DFT results

Y-Ni-Al-Sn compound Y$_3$NiAl$_3$Sn$_2$ [P$\bar{6}$2m] by DFT-r2SCAN => cell volume V (9 atoms) 193.4 Å³
Sc$_3$Ge$_2$N$_4$ [P$\bar{3}$m1] by DFT-r2SCAN => unit cell volume 119.2 Å³, number of formula units Z 1, volume per atom 13.24 Å³
InGa$_5$As$_6$ (indium gallium arsenide) [P31m] by DFT-PBEsol => unit cell volume 282.2 Å³, number of atoms in the cell 12
Fe-Pd compound Fe$_7$Pd [R$\bar{3}$m] by DFT-r2SCAN => volume of the conventional unit cell (hexagonal axes, Z = 3) 295.2 Å³
In$_3$AlNAs$_3$ [P3m1] by PBE+D3(BJ) => unit cell volume (Z = 1) 191.3 Å³, volume per atom 23.91 Å³
Sn$_3$Zn$_3$As$_4$ (tin zinc arsenide) [P$\bar{4}$2m] by DFT-r2SCAN => unit cell volume 255.6 Å³, number of atoms in the cell 10
BaMgMo2O8 [C2/c] by DFT-HSE06 => volume of the conventional unit cell (Z = 4) 813.1 Å³
alpha-Cr$_2$O$_3$ by r2SCAN+U => cell volume V (hexagonal axes, Z = 6) 291.3 Å³
Fe$_4$AlGe (iron aluminum germanide) [P3m1] by DFT-r2SCAN => unit cell volume (Z = 1) 73.62 Å³
PdNb$_2$S$_6$ (palladium niobium sulfide) [C2/m] by rVV10 => unit cell volume 359.3 Å³, number of formula units Z 2
TaMo$_3$C$_4$ (tantalum molybdenum carbide) [Pm$\bar{3}$m] by PET-MAD-S 1.6 (machine-learned potential) => unit-cell volume 84.65 Å³, number of atoms in the cell 8, volume per atom 10.58 Å³
SnGeSe [P4/nmm] by PET-MAD-S 1.6 (machine-learned potential) => unit-cell volume (Z = 2) 149.4 Å³, volume per atom 24.91 Å³
Ca-Pd-Zn compound Ca$_2$Pd$_2$Zn [Immm] by DFT-r2SCAN => unit cell volume 212.1 Å³, number of atoms in the cell 10
Rh$_2$AgGe (rhodium silver germanide) [Fm$\bar{3}$m] by SevenNet-l3i5 (machine-learned potential) => volume of the unit cell (Z = 4) 240.4 Å³
CaH$_2$ (calcium hydride) [Fm$\bar{3}$m] by DFT (LDA) => unit cell volume 149.2 Å³, number of formula units Z 4
monoclinic RbK2Tl3I6 [C2/m] by DFT-HSE06 => cell volume (Z = 2) 1115 Å³, volume per atom 46.47 Å³
TiReS$_3$Se [P3m1] by PBE+D3(BJ) => volume of the conventional unit cell (Z = 1) 110.4 Å³, volume per atom 18.40 Å³
Cs$_2$BeO$_2$ (cesium beryllium oxide) [I4/mmm] by MACE-MPA-0 (machine-learned potential) => cell volume V 257.6 Å³, number of atoms in the cell 10
ordered PbSi$_{1.5}$Ge$_{1.5}$C [R3m] by DFT-r2SCAN => unit cell volume (hexagonal axes) 599.4 Å³, number of atoms in the cell 30, volume per atom 19.98 Å³
YLa$_3$O (yttrium lanthanum oxide) [Pm$\bar{3}$m] by DFT-r2SCAN => cell volume V (5 atoms) 140.0 Å³, volume per atom 28.00 Å³
Ag-Al compound AgAl$_3$ [P2/c] by EAM (force field) => unit cell volume 133.4 Å³, number of formula units Z 2
HfP (hafnium phosphide) [Fm$\bar{3}$m] by DFT-r2SCAN => volume of the conventional unit cell 141.9 Å³, number of atoms in the cell 8
Li3AuCl4 [R3m] by r2SCAN50+SOC => conventional cell volume (hexagonal axes) 510.8 Å³, number of atoms in the cell 24
C2N4O4S3 [C2/c] by r2SCAN+D3(BJ) => unit cell volume (Z = 4) 775.3 Å³
Nb-V-W compound NbVW$_2$ [F$\bar{4}$3m] by SOGGA => volume of the unit cell (16 atoms) 245.3 Å³
Ta-V compound Ta$_4$V$_5$ [P$\bar{3}$m1] by DFT-r2SCAN => volume of the unit cell (9 atoms) 139.0 Å³
Co-Ru-Ni compound CoRu$_3$Ni$_4$ [P4/mmm] by MACE-MPA-0 (machine-learned potential) => volume of the unit cell 97.38 Å³, number of atoms in the cell 8
NH$_4$CuF$_3$ [I4/mcm] by DFT-r2SCAN => unit-cell volume 269.3 Å³, number of atoms in the cell 36, volume per atom 7.480 Å³
Pr2PtZn [Fm-3m] by DFT-r2SCAN => unit cell volume (Z = 4) 392.5 Å³
Mg$_2$PtTi$_2$O$_8$ (magnesium platinum titanium oxide) [C2/m] by DFT-HSE06 => volume of the conventional unit cell (26 atoms) 290.4 Å³
Nb$_3$Sb$_2$ (niobium antimonide) [R$\bar{3}$m] by MACE-MPA-0 (machine-learned potential) => volume of the conventional unit cell (hexagonal axes, 30 atoms) 626.6 Å³, volume per atom 20.89 Å³
AlTe$_6$I$_3$ [R$\bar{3}$c] by r2SCAN+D4 => unit cell volume (hexagonal axes, Z = 6) 2150 Å³, volume per atom 35.83 Å³